| Compound | Space group | Theory | Result |
|---|---|---|---|
| WMoRh2 | Cmmm | OFR2 | cell volume V 115.4 Å³; number of formula units Z 2 |
| Sc₂TcO₅ | C2/m | DFT-HSE06 | cell volume V 365.1 Å³; number of atoms in the cell 32 |
| BiTeI | Pnma | r2SCAN+rVV10 | cell volume V 444.7 Å³; number of formula units Z 4; volume per atom 37.06 Å³ |
| Eu₂ZnCoO₂S₂ | P3m1 | DFT-r2SCAN | cell volume V 142.2 Å³; number of formula units Z 1 |
| Sc₂GeS₄ | R-3m | rVV10 | cell volume V (hexagonal axes) 489.5 Å³; number of formula units Z 3 |
| ordered Hf₀.₇₅Ti₀.₂₅RhAs | Pm | DFT-HSE06 | cell volume V (12 atoms) 188.8 Å³ |
| Ti₂SiGe | C2/m | DFT-PBEsol | cell volume V 119.1 Å³; number of formula units Z 2 |
| CeUCl₆ | P-6 | r2SCAN+U | cell volume V (Z = 1) 211.7 Å³; volume per atom 26.46 Å³ |
| Sb₄Se₅S | Pmn2₁ | r2SCAN+rVV10 | cell volume V 550.2 Å³; number of formula units Z 2; volume per atom 27.51 Å³ |
| SrMgAg2In2 | P-3m1 | PET-OMat-S (machine-learned potential) | cell volume V 152.9 Å³; number of atoms in the cell 6 |
| AgNi(CO3)2 | C2/c | r2SCAN+U | cell volume V 420.4 Å³; number of atoms in the cell 40 |
| YHf₂V | Pmm2 | PET-OMat-S (machine-learned potential) | cell volume V 89.67 Å³; number of formula units Z 1 |